Simulation summary

* Hg3Bi2 in Pn-3m: PET-MAD-S 1.6 (machine-learned potential) cell volume (Z = 2) 343.6 Å³
* 2H-Si: r²SCAN cell volume (4 atoms) 80.46 Å³